Computed values

Zn2SSe (space group Cm) by Stillinger-Weber (force field) -> volume of the conventional unit cell 515.2 Å³, number of atoms in the cell 24
F<sub>6</sub>Hg<sub>2</sub>Sr (space group I4/mmm) by r²SCAN -> volume of the conventional unit cell 267.5 Å³, number of formula units Z 2
OI-titanium dioxide by r²SCAN -> cell volume 221.8 Å³, number of atoms in the cell 24
AsFe<sub>15</sub>Ti<sub>16</sub> (space group Fm-3m) by r²SCAN -> volume of the unit cell (Z = 4) 1752 Å³, volume per atom 13.69 Å³
Ba8MgMn2Pd8Zn (space group P2/m) by r2SCAN+rVV10 -> unit-cell volume 652.6 Å³, number of atoms in the cell 20
GeSc<sub>2</sub>Se<sub>2</sub>Te<sub>2</sub> (space group R-3m) by r2SCAN+rVV10 -> cell volume V (hexagonal axes) 606.5 Å³, number of atoms in the cell 21
CoCuAl2 (space group Fm-3m) by GGA-PBE -> conventional cell volume 198.5 Å³, number of atoms in the cell 16
AsCoNi (space group F-43m) by GGA-PBEsol -> conventional cell volume 152.9 Å³, number of atoms in the cell 12, volume per atom 12.74 Å³